Computed values

We ran r2SCAN on RhPdSn$_{4}$ (space group P4/mmm) and found that its real relative permittivity (n² − k²) at 633 nm is -0.46 and its imaginary part of the dielectric function at 633 nm is 24. When Y$_{6}$Se$_{2}$S$_{3}$ (space group R-3m) is calculated with r2SCAN, the shear elastic modulus is 40.3 GPa, the Young's modulus E is 104 GPa, the Poisson's ratio σ is 0.29, the theoretical density is 5.05 g/cm3, the modulus of hydrostatic compression is 80.6 GPa and the universal anisotropy index A^U is 1.6. We ran r²SCAN+rVV10 on C$_{14}$H$_{10}$Ag$_{2}$N$_{2}$O$_{9}$ (space group C2/c) and found that its pressure derivative of the band gap is -137 meV/GPa, its calculated V(dE_g/dV) is 2.70 eV, its calculated dE_g^dir/d ln V is 2.64 eV and its modulus of hydrostatic compression is 19.7 GPa. We ran r2SCAN on Sr$_{2}$Rh$_{2}$Al (space group C2/c) and found that its TD-DFT optical penetration depth δ$_{p}$ at λ = 30.4 nm is 20.4 nm, its TD-DFT optical penetration depth δ$_{p}$ at λ = 58.4 nm is 10.8 nm, its reflectance at a wavelength of 30.4 nm from time-dependent density functional theory is 0.96 % and its reflectance at a wavelength of 58.4 nm from time-dependent density functional theory is 4.62 %. When Mg$_{6}$NbGa$_{12}$ (space group R-3) is calculated with r2SCAN, the 400–700 nm absorption cross section per volume of a sphere in water in the small-particle limit is 7.1 μm²/μm³ and the 700–1350 nm absorption cross section per volume of a sphere in water in the small-particle limit is 2.0 μm²/μm³. When Li2MgZnBi2 (space group P-4m2) (on the lattice of Li2MgZnSb2) is calculated with BLYP (remark: without LO-TO splitting), the ω$_{max}$(Γ) is 330 1/cm. We ran r2SCAN on CuAu2PS4 (space group P1) and found that its heat of formation is -0.18 eV/atom. When hole carriers in w-BN (space group P6$_{3}$mc) is calculated with HSE06 with spin–orbit coupling, the thermopower S with 1e+18 carriers/cm³ at 300 K is 541 μV K⁻¹, the thermopower S with 1e+19 carriers/cm³ at 300 K is 344 μV K⁻¹, the thermopower S with 1e+20 carriers/cm³ at 300 K is 161 μV K⁻¹ and the thermopower S with 1e+21 carriers/cm³ at 300 K is 43 μV K⁻¹. When Al$_{3}$In$_{3}$P$_{4}$As$_{2}$ (space group P3m1) is calculated with PBEsol, the bulk modulus is 71 GPa. When a P6$_{3}$/mmc PtSb(10-10)/P-6m2 WC(10-11) junction is calculated with r²SCAN+rVV10, the ideal work of separation is 2.06 J m-2, the shortest distance across the interface is 2.33 Å and the V$_{CPD}$ is 0.401 eV. When C$_{10}$H$_{9}$ClCuN$_{2}$O$_{5}$ (space group C2/m) is calculated with r²SCAN+rVV10, the occupation n_2p per C atom is 2.6, the C 2p-band center vs. VBM (occupied states) is -5.55 eV, the occupation n_2p per O atom is 4.8, the O 2p-band center vs. VBM (occupied states) is -4.16 eV, the occupation n_3p per Cl atom is 1.4 and the Cl 3p-band center vs. VBM (occupied states) is -8.84 eV. We ran r2SCAN on Cs$_{3}$AgCa$_{2}$Cl$_{9}$ (space group P-3m1) and found that its magnetic transition temperature from mean-field theory (MFT) is 46 K, its Weiss temperature is 46 K and its magnon bandwidth W is 36 meV. When CdPtSi (space group Pnma) is calculated with MACE-MPA-0 (machine-learned potential) (remark: doubtful: it relaxed to a cell whose proportions differ from the given one's by over 8%), the V/N is 17.2 A^3/atom. When electrons in Pb3O4 (space group Pbam) is calculated with HSE06 with spin–orbit coupling, the thermopower S with 1e+18 carriers/cm³ at 900 K is -615 μV K⁻¹, the thermopower S with 1e+19 carriers/cm³ at 900 K is -417 μV K⁻¹, the thermopower S with 1e+20 carriers/cm³ at 900 K is -227 μV K⁻¹ and the thermopower S with 1e+21 carriers/cm³ at 900 K is -80 μV K⁻¹. We ran r²SCAN+rVV10 on Cs$_{4}$La$_{3}$NpS$_{8}$ (space group R-3m) and found that its E$_{VBM}$ − E$_{VBM}$(opposite spin) is 1.72 eV and its CBM offset between the two spin channels is 0.11 eV. When $\mathrm{Va_{S}}$ in Ga$_{2}$SiS (space group I-42d) is calculated with r²SCAN with HSE06 band edges (remark: further charges may be stable), the PL band width W(300 K) for hole capture by the -2 state is 0.26 eV.